Simulation summary

YN in P6<sub>3</sub>/mmc; the relaxation of a second structure type (r²SCAN+rVV10); uncorrected DFT energy gap in the rock-salt (B1) phase: 0.54 eV